Computed values

Ti4Co16Cu3Ni [P-43m] by PBEsol → unit cell volume (24 atoms) 274.9 Å³, volume per atom 11.45 Å³
LuBr3 [P63/mmc] by r2SCAN+rVV10 → unit cell volume (8 atoms) 292.2 Å³, volume per atom 36.52 Å³
S4O11 [P21] by r2SCAN → unit cell volume 459.3 Å³, number of atoms in the cell 30
Zn2ZrTiO6 [R3] by r2SCAN+rVV10 → conventional cell volume (hexagonal axes) 325.5 Å³, number of formula units Z 3, volume per atom 10.85 Å³
WTiSi2C4 [P3m1] by SG4 → volume of the conventional unit cell (8 atoms) 92.06 Å³
NbTaGe [I4/mmm] by HSE06 → volume of the conventional unit cell 206.3 Å³, number of formula units Z 4
LaNiCu2 [R-3m] by optB86b-vdW → unit cell volume (hexagonal axes, Z = 3) 215.9 Å³, volume per atom 17.99 Å³
BiSb3S4Te2 [Cm] by PET-OMAD-S+D3(BJ) (machine-learned potential) → unit-cell volume (Z = 2) 501.6 Å³, volume per atom 25.08 Å³
Y4NiPd3As4 [Pm] by SevenNet-l3i5 (machine-learned potential) → cell volume 229.2 Å³, number of atoms in the cell 12, volume per atom 19.10 Å³
YIn2ScO6 [P1] by PBEsol → cell volume (20 atoms) 263.4 Å³
Zn2SeTe [P-4m2] by PBEsol → unit-cell volume (4 atoms) 100.5 Å³
PdNb2Te6 [C2/m] by rVV10 → unit cell volume 508.2 Å³, number of formula units Z 2, volume per atom 28.24 Å³
half-Heusler LiGaSi by r2SCAN → unit-cell volume 197.9 Å³, number of atoms in the cell 12
Cd2Ge [Fm-3m] by PBEsol → volume of the conventional unit cell 271.7 Å³, number of formula units Z 4
Hf3Zr3FeSn2 [P-62m] by PET-OMat-S (machine-learned potential) → cell volume 189.7 Å³, number of atoms in the cell 9
SiSn [P3m1] by PBEsol → unit-cell volume 268.7 Å³, number of formula units Z 5